{"formula": "SbSe2", "sg": "C2/m", "xc": "r²SCAN and r²SCAN+rVV10", "highest polar longitudinal optical phonon frequency [cm-1]": 236}
{"formula": "phosphorus trioxide (P4O6)", "sg": "P21/m", "xc": "r²SCAN+rVV10", "remark": "elastically unstable", "theoretical density [g/cm3]": 2.46, "measured": "density 2.135 g/cm³ (monoclinic)"}
{"formula": "silver copper manganese chloride AgCuMnCl6", "sg": "P-31c", "xc": "r²SCAN+U", "Cu–Cl nearest-neighbor distance [Å]": 2.39, "Mn–Cl nearest-neighbor distance [Å]": 2.49, "Ag–Cl nearest-neighbor distance [Å]": 2.68}
{"formula": "Mg5Cu2Ga5 intermetallic", "sg": "C2/m", "xc": "r²SCAN", "ρλ along the worst axis [×10⁻¹⁶ Ω m²]": 14.7}